{"formula": "CaDyCo2Si2", "sg": "P4/nmm", "xc": "a learned potential, on slabs that it relaxed and DFT didn't", "mean surface energy of the equilibrium shape, from slabs that a learned potential relaxed and DFT didn't [J/m²]": 1.03, "share of the equilibrium shape on its main form of face, from slabs that a learned potential relaxed and DFT didn't [%]": 53, "flatness of the equilibrium shape, from slabs that a learned potential relaxed and DFT didn't": 2.55, "elongation of the equilibrium shape, from slabs that a learned potential relaxed and DFT didn't": 1, "sphericity of the equilibrium shape, from slabs that a learned potential relaxed and DFT didn't": 0.80}
{"formula": "Li-Pd-Cu compound Li2PdCu", "sg": "No. 225", "case": "face: (1 0 0)", "xc": "a learned potential, on slabs that it relaxed and DFT didn't", "mean surface energy of the equilibrium shape, from slabs that a learned potential relaxed and DFT didn't [J/m²]": 1.02, "share of the equilibrium shape on its main form of face, from slabs that a learned potential relaxed and DFT didn't [%]": 70, "flatness of the equilibrium shape, from slabs that a learned potential relaxed and DFT didn't": 1, "elongation of the equilibrium shape, from slabs that a learned potential relaxed and DFT didn't": 1, "sphericity of the equilibrium shape, from slabs that a learned potential relaxed and DFT didn't": 0.95, "share of the equilibrium shape on {100}, from slabs that a learned potential relaxed and DFT didn't [%]": 1}